Simulation summary

1. orthorhombic PdSi (011) on top of orthorhombic InVO4 (011): r²SCAN+rVV10 (remark: this method failed a lab check: work of separation) W_sep 1.58 J m-2
2. tetragonal In (101) on top of tetragonal ZrSiO4 (100): r²SCAN+rVV10 (remark: this method failed a lab check: work of separation) W_sep 0.539 J m-2
3. cubic TiCoSb (100) on top of cubic IrAs3 (100), coincidence cell 2: r²SCAN+rVV10 W_sep 2.21 J m-2, minimum interfacial distance 2.37 angstrom, interfacial dipole energy -1.26 eV
4. cubic Li (110) on top of cubic YB6 (110), coincidence cell 4: r²SCAN+rVV10 W_sep 2.55 J m-2, minimum interfacial distance 2.21 angstrom, contact potential across the interface -2.31 eV
5. Fe(110) on LaAlO3(11−20) (rhombohedral perovskite structure): r²SCAN+rVV10 (remark: this method failed a lab check: a work of adhesion's change between two substrates) W_sep 1.77 J m-2, work of adhesion (capped at twice the metal surface energy) 1.77 J m-2, wetting angle θ 112 deg
6. I-42d CuGaSe2(101) on I-42d ZnGeAs2(101), fit 2: r²SCAN+rVV10 W_sep 0.79 J m-2, minimum distance across the interface 2.40 angstrom, dipole at the interface -0.12 eV
7. Au (111) in contact with HfSiO4 (100) (zircon structure): r²SCAN+rVV10 (remark: this method failed a lab check: a work of adhesion's change between two substrates) W_sep 0.62 J m-2, work of adhesion (capped at twice the metal surface energy) 0.62 J m-2, wetting angle θ 120 deg
8. Pnma Sr3SiO(100) on F-43m InP(110): r²SCAN+rVV10 W_sep 1.32 J m-2, minimum interfacial distance 2.52 angstrom